Calculated properties

MgBi2 [I4122] was studied in DFT (LDA), where its lowest q = 0 optical phonon frequency ν_opt (minus sign if imaginary) equals 22.08 cm⁻¹. Sc4Mo2AsTe [Cmmm] was studied in HISS, where its lowest q = 0 optical phonon frequency ν_opt (minus sign if imaginary) equals -148.3 cm⁻¹. Within DFT (PBEsol), B2PAs [Pmc2_1] ((001)-plane biaxial strain: +2.4%, cell clamped out of plane) is found to have a lowest q = 0 optical phonon frequency ν_opt (minus sign if imaginary) of 137.3 cm⁻¹. Within DFT (r2SCAN), Ba2Y2O5 [C2/m] is found to have a lowest q = 0 optical phonon frequency ν_opt (minus sign if imaginary) of 86.51 cm⁻¹, a mean high-frequency relative permittivity of 3.913 and a polarization-averaged long-wavelength refractive index of 1.978. Within PET-OMat-S (machine-learned potential), TaTiW [Imma] is found to have a lowest q = 0 optical phonon frequency ν_opt (minus sign if imaginary) of 90.38 cm⁻¹. Pb2BiNbO6 [R3] (on the lattice of Sn2BiNbO6) was studied in rVV10, where its lowest q = 0 optical phonon frequency ν_opt (minus sign if imaginary) equals 61.59 cm⁻¹. Cs2PdH4 [P4_2/mnm] (+3.6% uniaxial strain parallel to [001]) was studied in DFT (PBEsol), where its lowest q = 0 optical phonon frequency ν_opt (minus sign if imaginary) equals 30.32 cm⁻¹, its mean high-frequency relative permittivity equals 3.016, its polarization-averaged long-wavelength refractive index equals 1.737 and its signed birefringence (n_ε − n_ω) equals 0.026. In7P4Sb3 [R3m] was studied in DFT (PBEsol), where its lowest q = 0 optical phonon frequency ν_opt (minus sign if imaginary) equals 22.10 cm⁻¹, its mean κ_lat (T = 300 K) equals 7.076 W m-1 K-1, its κ_L (⊥ c, 300 K) equals 8.036 W m-1 K-1, its κ_L,c(300 K) equals 5.156 W m-1 K-1 and its isotopically pure lattice thermal conductivity κ_pure at 300 K, averaged over x, y and z equals 7.098 W m-1 K-1. Mg3Zn3HfO8 [C2/m] was studied in DFT (r2SCAN), where its lowest q = 0 optical phonon frequency ν_opt (minus sign if imaginary) equals 56.54 cm⁻¹, its mean high-frequency relative permittivity equals 3.796 and its polarization-averaged long-wavelength refractive index equals 1.948. TeSe2 [C2] (-1.6% uniaxial strain parallel to [010]) was studied in HSE06+D3, where its lowest q = 0 optical phonon frequency ν_opt (minus sign if imaginary) equals 97.30 cm⁻¹. Within DFT (LDA), a 2D sheet of zirconium disulfide (ZrS2) (with the lattice vectors of SnS2) is found to have a lowest q = 0 optical phonon frequency ν_opt (minus sign if imaginary) of 160.2 cm⁻¹. Within DFT (LDA), PdZnIn4 [P4/mmm] is found to have a lowest q = 0 optical phonon frequency ν_opt (minus sign if imaginary) of 74.49 cm⁻¹. Within DFT (r2SCAN), Sr2PdPtSb2 [Pc] is found to have a lowest q = 0 optical phonon frequency ν_opt (minus sign if imaginary) of 52.09 cm⁻¹. Within r2SCAN+rVV10, Sb2STeSe [P2/m] is found to have a lowest q = 0 optical phonon frequency ν_opt (minus sign if imaginary) of 38.42 cm⁻¹. Within MACE-MPA-0 (machine-learned potential), VO [P4/nmm] (+1.5% shear strain between [100] and [001]) (remark: doubtful: it relaxed to a cell whose proportions differ from the given one's by over 8%) is found to have a lowest q = 0 optical phonon frequency ν_opt (minus sign if imaginary) of 78.14 cm⁻¹. Fe2Pt3Co [C2/m] was studied in DFT (PBEsol), where its lowest q = 0 optical phonon frequency ν_opt (minus sign if imaginary) equals 90.84 cm⁻¹.